{"formula": "silver indium telluride (AgInTe₂)", "sg": "#122", "xc": "HSE", "computed direct band gap [eV]": 0.95, "observed": "smallest direct gap = 1.12 eV (300 K, absorption)"}